DFT results

r2SCAN predicts that YPtAl (space group Pnma) has a plasma energy ħω_p of 3.56 eV, a √⟨v_F²⟩ of 4.46 ×10⁵ m/s, a bulk resistivity × electron mean free path of 19.4 ×10⁻¹⁶ Ω m², a smallest intraband plasma frequency of 2.88 eV, a maximum Drude plasma frequency of 3.86 eV and a ρλ along the most favorable axis of 16.8 ×10⁻¹⁶ Ω m². r2SCAN gives BaLaSi (space group Pnma) a plasma energy ħω_p of 1.52 eV, a √⟨v_F²⟩ of 2.41 ×10⁵ m/s, a bulk resistivity × electron mean free path of 55.6 ×10⁻¹⁶ Ω m², a smallest intraband plasma frequency of 1.42 eV, a maximum Drude plasma frequency of 1.66 eV and a ρλ along the most favorable axis of 47.4 ×10⁻¹⁶ Ω m². r2SCAN gives Co2RhPt3 (space group Cmmm) a plasma energy ħω_p of 5.16 eV, a √⟨v_F²⟩ of 4.65 ×10⁵ m/s, a bulk resistivity × electron mean free path of 10.3 ×10⁻¹⁶ Ω m², a smallest intraband plasma frequency of 4.54 eV, a maximum Drude plasma frequency of 5.65 eV and a ρλ along the most favorable axis of 9.11 ×10⁻¹⁶ Ω m². r2SCAN gives Zr$_2$Zn$_3$ (space group P4/mbm) a plasma energy ħω_p of 1.95 eV, a √⟨v_F²⟩ of 2.97 ×10⁵ m/s, a bulk resistivity × electron mean free path of 42.4 ×10⁻¹⁶ Ω m², a smallest intraband plasma frequency of 1.67 eV, a maximum Drude plasma frequency of 2.42 eV and a ρλ along the most favorable axis of 28.8 ×10⁻¹⁶ Ω m². r2SCAN gives Co$_8$Ge (space group I4/mmm) a plasma energy ħω_p of 5.10 eV, a √⟨v_F²⟩ of 4.25 ×10⁵ m/s, a bulk resistivity × electron mean free path of 11.0 ×10⁻¹⁶ Ω m², a smallest intraband plasma frequency of 4.75 eV, a maximum Drude plasma frequency of 5.73 eV and a ρλ along the most favorable axis of 7.39 ×10⁻¹⁶ Ω m². r2SCAN+rVV10 predicts that LaYAs (space group I4/mmm) has a plasma energy ħω_p of 3.83 eV, a √⟨v_F²⟩ of 4.63 ×10⁵ m/s, a bulk resistivity × electron mean free path of 17.4 ×10⁻¹⁶ Ω m², a smallest intraband plasma frequency of 1.93 eV, a maximum Drude plasma frequency of 4.49 eV and a ρλ along the most favorable axis of 13.3 ×10⁻¹⁶ Ω m². r2SCAN gives Nb$_2$Fe$_3$Ni (space group P6$_3$/mmc) a plasma energy ħω_p of 1.97 eV, a √⟨v_F²⟩ of 1.44 ×10⁵ m/s, a bulk resistivity × electron mean free path of 20.5 ×10⁻¹⁶ Ω m², a smallest intraband plasma frequency of 1.21 eV, a maximum Drude plasma frequency of 2.26 eV and a ρλ along the most favorable axis of 16.3 ×10⁻¹⁶ Ω m². r2SCAN predicts that Mo$_3$CoB$_3$ (space group Cmcm) has a plasma energy ħω_p of 3.05 eV, a √⟨v_F²⟩ of 2.75 ×10⁵ m/s, a bulk resistivity × electron mean free path of 16.3 ×10⁻¹⁶ Ω m², a smallest intraband plasma frequency of 2.71 eV, a maximum Drude plasma frequency of 3.29 eV and a ρλ along the most favorable axis of 14.2 ×10⁻¹⁶ Ω m².